We ran r2SCAN+D4 on Hg2IBr [I4mm] and found that its magnetic moment is 0.00 μB/formula unit. When Sr2(HF2)F5 [P-3m1] is calculated with r2SCAN, the magnetic moment per formula unit is 0.00 μB.